DFT results

Crystal & Space group & Theory & Electrical resistivity of a square nanowire 8 nm wide at 300 K (r2SCAN) [μΩ cm] \\
\hline
ordered Mg$_{0.5}$Cd$_{0.5}$ & #51 & r²SCAN & 14.7 \\